DFT results

* Sr2ZrRuO6 (C2/m): LDA (remark: doubtful) cell volume 246.4 Å³, number of atoms in the cell 20
* Cu2 Ga1 Zn1 (P4/mmm): SevenNet-l3i5 (machine-learned potential) cell volume (Z = 1) 53.56 Å³, volume per atom 13.39 Å³
* Ni3 O6 Sb1 (P1): r2SCAN+U cell volume (10 atoms) 102.6 Å³, volume per atom 10.26 Å³
* La3 Si2 Zn4 (P-62m): HSEsol+SOC cell volume (Z = 1) 193.5 Å³, volume per atom 21.50 Å³